Calculated properties

Task: estimate the r2SCAN result for MgAl2TeO6 [C2/c].
Answer: static permittivity 11.8